Computed values

a-Ga$_{17}$Ge$_{33}$Se$_{50}$ (at.%) was studied in r²SCAN with HSE06's shift (remark: a learned potential made the glass), where its RI at 1550 nm equals 3.489. a-Ge$_{22}$Si$_{14}$Te$_{12}$Se$_{52}$ (at.%) was studied in r²SCAN with HSE06's shift (remark: a learned potential made the glass), where its RI at 1550 nm equals 2.624. Within r²SCAN with HSE06's shift, a-Ga$_{19}$Te$_{54}$Se$_{27}$ (at.%) (remark: a learned potential made the glass) is found to have a RI at 1550 nm of 4.117. a-Ge$_{13}$Te$_{38}$Se$_{49}$ (at.%) was studied in r²SCAN with HSE06's shift (remark: a learned potential made the glass), where its RI at 1550 nm equals 3.459. Within r²SCAN with HSE06's shift, a-Ga$_{25}$Si$_{15}$Se$_{32}$S$_{28}$ (at.%) (remark: a learned potential made the glass) is found to have a RI at 1550 nm of 2.319.